BiF6Fr in R-3, rhombohedral was studied in GGA-PBEsol (remark: doubtful: two programs disagree under PBEsol), where its unit cell volume (hexagonal axes) equals 484.9 Å³, its number of formula units Z equals 3 and its volume per atom equals 20.20 Å³.
Within GGA-PBE, CsY2Au2 in I4/mmm is found to have a unit cell volume of 404.6 Å³, a number of formula units Z of 2 and a volume per atom of 40.46 Å³.
Within HSE, BaMgO2 in P4/mmm, tetragonal is found to have a unit cell volume of 66.18 Å³ and a number of formula units Z of 1.
Within HSEsol, Zr2TaIr in P42/mmc is found to have a unit cell volume (8 atoms) of 145.1 Å³ and a volume per atom of 18.14 Å³.
Al8AsIn3P12 in P1, triclinic was studied in r²SCAN, where its unit-cell volume equals 527.0 Å³ and its number of formula units Z equals 1.
Within GGA-PBEsol, Pb5S6Sn in C2/m, monoclinic is found to have a unit cell volume (24 atoms) of 607.4 Å³ and a volume per atom of 25.31 Å³.
Within GGA-PBEsol, LaNiSn in P-62m, hexagonal is found to have a conventional cell volume of 192.1 Å³ and a number of atoms in the cell of 9.
Within r2SCAN+rVV10, PuRb4Se8Y3 in R-3m, rhombohedral is found to have a cell volume (hexagonal axes) of 1467 Å³ and a number of atoms in the cell of 48.
Within GGA-PBEsol, GeO8PbSiSn in Imm2, orthorhombic is found to have a conventional cell volume (Z = 2) of 258.7 Å³ and a volume per atom of 10.78 Å³.
BaC2O2N4·3H2O in P21/c, monoclinic was studied in r2SCAN+rVV10, where its unit cell volume equals 743.0 Å³ and its number of atoms in the cell equals 72.
BiNi2AlO6 in Pca21 was studied in r2SCAN+U+rVV10, where its conventional cell volume (Z = 4) equals 407.2 Å³ and its volume per atom equals 10.18 Å³.
Ba2InCrO5 in Ima2 was studied in PBE+U, where its unit-cell volume equals 600.5 Å³ and its number of formula units Z equals 4.